First-principles data

According to r2SCAN meta-GGA, Ba2NiN2 in I4/mmm (at 300 K) has a cutoff frequency for 50% of the phonon heat transport of 48 1/cm and a cutoff frequency for 90% of the phonon heat transport of 115 1/cm.

At the r2SCAN meta-GGA level, Ba$_3$Al$_4$O$_9$ in P$\bar{1}$ (at 300 kelvin) shows a cutoff frequency for 50% of the phonon heat transport of 40 1/cm and a cutoff frequency for 90% of the phonon heat transport of 237 1/cm.

According to r2SCAN+rVV10, Ga$_2$Te$_3$ (digallium tritelluride) in Imm2 (at 600 kelvin) has a cutoff frequency for 50% of the phonon heat transport of 38 1/cm and a cutoff frequency for 90% of the phonon heat transport of 74 1/cm.

According to r2SCAN meta-GGA, Ho$_3$Au$_3$Sb$_4$ in I$\bar{4}$3d (at 600 kelvin) has a cutoff frequency for 50% of the phonon heat transport of 25 1/cm and a cutoff frequency for 90% of the phonon heat transport of 68 1/cm.

At the r2SCAN meta-GGA level, Ca5Al6O14 in Cmc21 (at 600 K) shows a cutoff frequency for 50% of the phonon heat transport of 64 1/cm and a cutoff frequency for 90% of the phonon heat transport of 377 1/cm.

At the r2SCAN+U level, ScCr2VO6 in R3 (at 300 K) shows a cutoff frequency for 50% of the phonon heat transport of 101 1/cm and a cutoff frequency for 90% of the phonon heat transport of 253 1/cm.

According to r2SCAN+rVV10, ThSe$_2$ (thorium diselenide) in Pnma (at 300 kelvin) has a cutoff frequency for 50% of the phonon heat transport of 39 1/cm and a cutoff frequency for 90% of the phonon heat transport of 128 1/cm.

According to r2SCAN+U, delafossite AgCrO2 in R-3m (at 600 K) has a cutoff frequency for 50% of the phonon heat transport of 148 1/cm and a cutoff frequency for 90% of the phonon heat transport of 327 1/cm.

At the r2SCAN meta-GGA level, RhPTe in P213 (at 600 K) shows a cutoff frequency for 50% of the phonon heat transport of 68 1/cm and a cutoff frequency for 90% of the phonon heat transport of 129 1/cm.

At the r2SCAN meta-GGA level, Na10SrSn12 in I-43m (at 300 K) shows a cutoff frequency for 50% of the phonon heat transport of 18 1/cm and a cutoff frequency for 90% of the phonon heat transport of 57 1/cm.

According to r2SCAN+rVV10, orthorhombic Ba2ScAlS5 in Cmc2_1 (at T = 600 K) has a cutoff frequency for 50% of the phonon heat transport of 43 1/cm and a cutoff frequency for 90% of the phonon heat transport of 166 1/cm.

According to r2SCAN meta-GGA, Mg$_2$MnIn$_3$S$_8$ in C2/m (at 600 kelvin) has a cutoff frequency for 50% of the phonon heat transport of 38 1/cm and a cutoff frequency for 90% of the phonon heat transport of 110 1/cm.

According to r2SCAN+rVV10, monoclinic CeSe2Br2 in C2/m (at T = 300 K) has a cutoff frequency for 50% of the phonon heat transport of 22 1/cm and a cutoff frequency for 90% of the phonon heat transport of 85 1/cm.

At the r2SCAN meta-GGA level, La$_3$Cu$_3$Sb$_4$ in I$\bar{4}$3d (at 300 kelvin) shows a cutoff frequency for 50% of the phonon heat transport of 49 1/cm and a cutoff frequency for 90% of the phonon heat transport of 121 1/cm.

At the r2SCAN+rVV10 level, TlBiPo2 in R-3m (at 300 K) shows a cutoff frequency for 50% of the phonon heat transport of 28 1/cm and a cutoff frequency for 90% of the phonon heat transport of 66 1/cm.

According to r2SCAN meta-GGA, CuGaAlO$_4$ in P4$_1$22 (at 600 kelvin) has a cutoff frequency for 50% of the phonon heat transport of 72 1/cm and a cutoff frequency for 90% of the phonon heat transport of 135 1/cm.

According to r2SCAN+rVV10, Ba$_5$Se$_4$S in Immm (at 300 kelvin) has a cutoff frequency for 50% of the phonon heat transport of 45 1/cm and a cutoff frequency for 90% of the phonon heat transport of 90 1/cm.

According to r2SCAN meta-GGA, MgCr2S4 in Fd-3m (at 600 K) has a cutoff frequency for 50% of the phonon heat transport of 66 1/cm and a cutoff frequency for 90% of the phonon heat transport of 171 1/cm.

At the r2SCAN+rVV10 level, AsSe$_2$ in C2 (at 300 kelvin) shows a cutoff frequency for 50% of the phonon heat transport of 32 1/cm and a cutoff frequency for 90% of the phonon heat transport of 97 1/cm.

At the r2SCAN meta-GGA level, Si2ON2 in Cmc21 (at 300 K) shows a cutoff frequency for 50% of the phonon heat transport of 121 1/cm and a cutoff frequency for 90% of the phonon heat transport of 321 1/cm.

According to r2SCAN meta-GGA, InP$_4$N$_7$ in Pmn2$_1$ (at 600 kelvin) has a cutoff frequency for 50% of the phonon heat transport of 249 1/cm and a cutoff frequency for 90% of the phonon heat transport of 524 1/cm.

According to r2SCAN meta-GGA, double perovskite Sr$_2$ScTaO$_6$ in P2$_1$/c (at 600 kelvin) has a cutoff frequency for 50% of the phonon heat transport of 66 1/cm and a cutoff frequency for 90% of the phonon heat transport of 316 1/cm.

At the r2SCAN meta-GGA level, Bi$_4$Si$_3$O$_{12}$ (bismuth orthosilicate) in I$\bar{4}$3d (at 300 kelvin) shows a cutoff frequency for 50% of the phonon heat transport of 32 1/cm and a cutoff frequency for 90% of the phonon heat transport of 108 1/cm.

At the r2SCAN meta-GGA level, CuMnHfS4 in Imma (at 300 K) shows a cutoff frequency for 50% of the phonon heat transport of 35 1/cm and a cutoff frequency for 90% of the phonon heat transport of 101 1/cm.